Computed values

## CaVMnP2 [I-4m2]
r²SCAN results
E above hull: 82 meV per atom
cohesive energy: 4.30 eV/atom
DOS(EF): 0.39 per eV per atom
band-structure Sommerfeld coefficient γ_band: 4.60 mJ/(mol K²)
mass density: 3.91 g/cc